Computed values

Within PET-OMAD-S (machine-learned potential), the neutral point defect V_Ti (next to 2 Au, 4 Nb and 2 Ti) in AuNb2Ti5 (I4/mmm) (32-atom supercell, elemental reference states) is found to have a defect formation energy of 1.9 eV.
SrAg2ZrF8 (Pmmm) was studied in r²SCAN, where its mean electron mass equals 0.65 electron masses.
Within r²SCAN, SnGaPt4 (P4/mmm) is found to have a colour CIELAB (L*) of 80, a colour CIELAB (a*) of -1, a colour CIELAB (b*) of 2 and a colour CIELAB (C*) of 3.
BaPdSb (I41md) was studied in r2SCAN+rVV10, where its states at Fermi level with spin-orbit coupling equals 0.53 per eV per atom.
Within r2SCAN+rVV10, amorphous Hf48Si25Zr17Al10 oxide (remark: a learned potential made the glass) is found to have a harmonic heat capacity (500 K) of 0.445 J/(g K) and a harmonic heat capacity (600 K) of 0.464 J/(g K).
Within r²SCAN, Ta5S8 (P63/mmc) is found to have an elastic constant (C11) of 229 GPa, an elastic constant (C12) of 63.4 GPa, an elastic constant (C13) of 50.8 GPa, an elastic constant (C33) of 162 GPa and an elastic constant (C44) of 64.2 GPa.
Within r²SCAN, Cr3AlZn2Se8 (R-3m) is found to have a band centre from the valence band top (filled shells, Se 4p) of -2.77 eV.
Within r2SCAN+rVV10, double perovskite LuNaCs2Cl6 is found to have an electrons per atom (filled shells, Cs 5p) of 6.0, a band centre from the valence band top (filled shells, Cs 5p) of -5.77 eV, an electrons per atom (filled shells, Lu 5d) of 1.8, an electrons per atom (filled shells, Lu 4f) of 14, a band centre from the valence band top (filled shells, Lu 4f) of -2.39 eV and an electrons per atom (filled shells, Cl 3p) of 5.6.